Simulation summary

Compound & Symmetry & Functional & Remark & Result \\
\hline
tetragonal Ga4MnRh3 & P4/mmm, #123 & DFT-r2SCAN & - & log moment slope with log volume 1.59; hydrostatic bulk modulus 162 GPa \\
monoclinic F6Mn3O2 & Pc, #7 & r²SCAN+U & - & log moment slope with log volume 0.16; hydrostatic bulk modulus 81.5 GPa \\
rhombohedral Ni7Th2 & R-3m, #166 & DFT-r2SCAN & - & log moment slope with log volume 5.12; hydrostatic bulk modulus 156 GPa \\
trigonal Co3Ti2V & P-3m1, #164 & DFT-r2SCAN & - & log moment slope with log volume 1.51; hydrostatic bulk modulus 173 GPa \\
tetragonal GeLaZr & I4/mmm, #139 & DFT-r2SCAN & - & log moment slope with log volume 2.90; hydrostatic bulk modulus 63.4 GPa \\
tetragonal BaCo2NdO5 & P4/mmm, #123 & r²SCAN+U & 4f moments left out & log moment slope with log volume 0.43 \\
CuNi3O6 & Cmmm & r²SCAN+U & - & log moment slope with log volume 2.44; hydrostatic bulk modulus 147 GPa \\
CsCl-type FeRh & - & DFT-r2SCAN & - & log moment slope with log volume 0.23; hydrostatic bulk modulus 216 GPa \\
tetragonal MnPd2Pt & P4/mmm, #123 & DFT-r2SCAN & - & log moment slope with log volume 0.30; hydrostatic bulk modulus 180 GPa \\
hexagonal Co2Ga3Hf3Ni & P-62m, #189 & DFT-r2SCAN & - & log moment slope with log volume 3.20; hydrostatic bulk modulus 159 GPa \\
tetragonal As4MnNi3Sr2 & P-4m2, #115 & DFT-r2SCAN & - & log moment slope with log volume 0.58; hydrostatic bulk modulus 88.0 GPa \\
orthorhombic CoPt2Sc3 & Cmmm, #65 & DFT-r2SCAN & - & log moment slope with log volume 1.26; hydrostatic bulk modulus 134 GPa \\
monoclinic In5La6Sc & P2/m, #10 & DFT-r2SCAN & - & log moment slope with log volume 2.95; hydrostatic bulk modulus 42.5 GPa \\
tetragonal NiPtRhZn & I-4m2, #119 & DFT-r2SCAN & - & log moment slope with log volume 0.70; hydrostatic bulk modulus 212 GPa \\
tetragonal AgIn2La3 & P4/mmm, #123 & DFT-r2SCAN & - & log moment slope with log volume 0.82; hydrostatic bulk modulus 49.8 GPa \\
Mn5Fe5Si6 & Amm2 & DFT-r2SCAN & - & log moment slope with log volume 0.96; hydrostatic bulk modulus 159 GPa \\
trigonal EuMn2P2 & P-3m1, #164 & DFT-r2SCAN & - & log moment slope with log volume 0.31; hydrostatic bulk modulus 60.1 GPa \\
ScZr2In3 & Cmmm & DFT-r2SCAN & - & log moment slope with log volume 1.65; hydrostatic bulk modulus 87.7 GPa \\
tetragonal FeRhZr2 & P4/mmm, #123 & DFT-r2SCAN & - & log moment slope with log volume 2.64; hydrostatic bulk modulus 149 GPa \\
Ni3Pd4 & C2/m & DFT-r2SCAN & - & log moment slope with log volume 0.19; hydrostatic bulk modulus 175 GPa \\
orthorhombic MgTi5Zn6 & Immm, #71 & DFT-r2SCAN & - & log moment slope with log volume 1.08; hydrostatic bulk modulus 103 GPa \\
tetragonal BCo2FeHf & P4/mmm, #123 & DFT-r2SCAN & - & log moment slope with log volume 6.32; hydrostatic bulk modulus 193 GPa \\
tetragonal MgRu5Sc4 & P4/mmm, #123 & DFT-r2SCAN & - & log moment slope with log volume 5.85; hydrostatic bulk modulus 145 GPa \\
tetragonal Cr7V & I4/mmm, #139 & DFT-r2SCAN & - & log moment slope with log volume 1.71; hydrostatic bulk modulus 116 GPa \\
monoclinic Al3Fe6Mn & P21/m, #11 & DFT-r2SCAN & - & log moment slope with log volume 0.79; hydrostatic bulk modulus 131 GPa \\
tetragonal AgBa2CoN & P4/mmm, #123 & DFT-r2SCAN & - & log moment slope with log volume 1.11; hydrostatic bulk modulus 52.8 GPa \\
triclinic AgO8P2Rh & P-1, #2 & DFT-r2SCAN & - & log moment slope with log volume 0.39; hydrostatic bulk modulus 62.2 GPa \\
tetragonal MgMnPt6 & P4/mmm, #123 & DFT-r2SCAN & - & log moment slope with log volume 0.46; hydrostatic bulk modulus 215 GPa \\
orthorhombic FeSc2Zr & Cmcm, #63 & DFT-r2SCAN & - & log moment slope with log volume 2.11; hydrostatic bulk modulus 73.7 GPa \\
hexagonal AlInPd2Ti2 & P-6m2, #187 & DFT-r2SCAN & - & log moment slope with log volume 2.99; hydrostatic bulk modulus 134 GPa \\
tetragonal Al3Co4Hf & P4/mmm, #123 & DFT-r2SCAN & - & log moment slope with log volume 2.34; hydrostatic bulk modulus 167 GPa \\
trigonal AlF6InMn & P312, #149 & r²SCAN+U & - & log moment slope with log volume 0.00; hydrostatic bulk modulus 36.1 GPa \\